First-principles data

r2SCAN run on monoclinic Sc4Ag2MgCu (space group C2/m, #12), 2 + 2 superlattice finished: average nearest-neighbor distance around Mg (CN = 14) = 3.156 Å, average nearest-neighbor distance around Cu (CN = 14) = 3.123 Å